First-principles data

Within r²SCAN+rVV10, LaBa2RbTe4 (P2/m) is found to have a unit cell volume of 329.3 Å³ and a number of atoms in the cell of 8.
Within r²SCAN+rVV10, ordered ReTe1.5Se0.5 (P-1) is found to have a unit cell volume of 297.1 Å³ and a number of atoms in the cell of 12.
Within DFT-PBEsol, PtCu (P213) is found to have a unit cell volume (Z = 4) of 108.5 Å³ and a volume per atom of 13.57 Å³.
Within DFT-PBEsol, GaAlAgLiS4 (I-4) is found to have a unit cell volume (Z = 2) of 323.7 Å³.
Al4PAs2Sb (Amm2) was studied in SevenNet-l3i5+D3(BJ) (machine-learned potential), where its unit cell volume equals 379.0 Å³ and its number of formula units Z equals 2.
Within vdW-DF2, cubic strontium chloride is found to have a unit cell volume (12 atoms) of 360.0 Å³ and a volume per atom of 30.00 Å³.
Within MACE-MPA-0 (machine-learned potential), Ni2Pt2Co3Pd3 (P4mm) is found to have a unit cell volume (10 atoms) of 134.3 Å³.
Within PET-OMAD-S (machine-learned potential), barium monosilicide (Cmcm) is found to have a unit cell volume of 242.0 Å³ and a number of formula units Z of 4.